Simulation summary

r2SCAN meta-GGA gives the 121Sb Mössbauer spectrum of orthorhombic Sr2Ir3Sb4 (Fmmm) a Sb isomer shift relative to InSb of -0.38 mm/s, an eQV_zz(Sb) of 9.24 mm/s, a Vzz(Sb) of -21.1 ×10²¹ V/m² and a Sb quadrupolar asymmetry parameter ηQ of 0.15.